Calculations on triclinic C<sub>17</sub>H<sub>14</sub>BrFO<sub>2</sub>S in P-1 with r²SCAN+rVV10 yield a unit cell volume of 720.0 Å³ and a number of formula units Z of 2. With DFT-r2SCAN, we obtain for cubic Lu<sub>3</sub>Cu<sub>2</sub>ZnN in Fd-3m a unit cell volume (Z = 16) of 1836 Å³. With DFT-PBE, we obtain for rhombohedral Mn<sub>3</sub>SnP in R-3m a unit cell volume (hexagonal axes) of 249.8 Å³ and a number of formula units Z of 3. Calculations on orthorhombic Cd<sub>3</sub>SeS<sub>2</sub> in Imm2 with DFT-PBEsol yield a cell volume V of 309.4 Å³ and a number of formula units Z of 2. With DFT-PBEsol, we obtain for orthorhombic SnPbTi<sub>2</sub>O<sub>6</sub> in Amm2 a cell volume V (Z = 2) of 247.9 Å³. With revPBE+D3, we obtain for Ta in Im-3m a volume of the unit cell of 35.10 Å³, a number of atoms in the cell of 2 and a volume per atom of 17.55 Å³. With r²SCAN+rVV10, we obtain for monoclinic Rb<sub>2</sub>PbSe<sub>3</sub> in C2/m a unit-cell volume (24 atoms) of 884.6 Å³ and a volume per atom of 36.86 Å³. With PET-MAD-S 1.6 (machine-learned potential), we obtain for trigonal VNbCO in P3m1 a volume of the conventional unit cell of 40.33 Å³ and a number of atoms in the cell of 4. Calculations on LuCmN2 in R-3m with DFT-r2SCAN yield a cell volume V (hexagonal axes, 12 atoms) of 175.3 Å³. Calculations on monoclinic VTeS in C2/m with r²SCAN+rVV10 yield a volume of the conventional unit cell (12 atoms) of 261.5 Å³. With PET-OMat-S (machine-learned potential), we obtain for rhombohedral Ta<sub>3</sub>Fe<sub>7</sub>CoSn in R3m a unit cell volume (hexagonal axes) of 480.9 Å³ and a number of atoms in the cell of 36. With DFT-PBEsol, we obtain for orthorhombic Ti<sub>2</sub>Rh<sub>2</sub>Co<sub>3</sub>Ni in Fmmm a cell volume (32 atoms) of 383.4 Å³. Calculations on rhombohedral In<sub>4</sub>GaNSb<sub>4</sub> in R3m with PET-MAD-S 1.6 (machine-learned potential) yield a unit cell volume (hexagonal axes, Z = 3) of 886.7 Å³ and a volume per atom of 29.56 Å³. Calculations on inverse spinel copper ferrite in Imma with r²SCAN+U yield a volume of the conventional unit cell of 297.1 Å³ and a number of atoms in the cell of 28. Calculations on tetragonal Rb<sub>4</sub>Cd<sub>2</sub>CS<sub>2</sub> in P4/mmm with PET-MAD-S 1.6 (machine-learned potential) yield a unit-cell volume (9 atoms) of 270.6 Å³. Calculations on orthorhombic BiSF in Pnma with rev-vdW-DF2 yield a unit cell volume of 227.4 Å³ and a number of atoms in the cell of 12. Calculations on orthorhombic hafnium germanate in Cmmm with DFT (LDA) yield a cell volume of 128.3 Å³ and a number of formula units Z of 2. Calculations on orthorhombic BaSr<sub>3</sub>Rh<sub>2</sub>H<sub>10</sub> in Pmm2 with PET-OMat-S (machine-learned potential) yield a unit cell volume of 233.6 Å³, a number of formula units Z of 1 and a volume per atom of 14.60 Å³. Calculations on trigonal copper monotelluride in P-3m1 with DFT-r2SCAN yield a conventional cell volume of 675.6 Å³, a number of atoms in the cell of 28 and a volume per atom of 24.13 Å³. Calculations on tetragonal MgMn<sub>2</sub>Au<sub>3</sub> in P4/mmm with SevenNet-l3i5 (machine-learned potential) (remark: not the ground state; doubtful: it relaxed to a cell whose proportions differ from the given one's by over 8%) yield a unit cell volume (Z = 1) of 104.1 Å³. With PET-OMat-S (machine-learned potential), we obtain for tetragonal Cu<sub>4</sub>MnSe<sub>4</sub> in I-42m a cell volume (18 atoms) of 355.9 Å³ and a volume per atom of 19.77 Å³. Calculations on cubic cesium hexachloroselenate in Fm-3m with r²SCAN+rVV10 yield a volume of the conventional unit cell of 1063 Å³ and a number of atoms in the cell of 36. With r²SCAN+rVV10, we obtain for monoclinic CoAlCrBSe<sub>6</sub> in C2/m a unit cell volume (40 atoms) of 766.8 Å³. With DFT-r2SCAN, we obtain for HgIn4P4S in R3m a conventional cell volume (hexagonal axes, Z = 3) of 774.4 Å³.